Calculated properties

Task: estimate the r²SCAN result for SrPd3Al2 (Cmcm, orthorhombic).
Answer: formation energy -0.81 eV per atom

Task: estimate the GGA-PBEsol result for ZrMo5C6 (P4/mmm, tetragonal).
Answer: formation energy -0.07 eV per atom

Q: What does r2SCAN+rVV10 give for Na3IrBr6 (P21/c, monoclinic)?
A: The formation energy is -1.18 eV per atom.

Task: estimate the r2SCAN+rVV10 result for Hg2OsCl8 (C2/m, monoclinic).
Answer: formation energy -0.72 eV per atom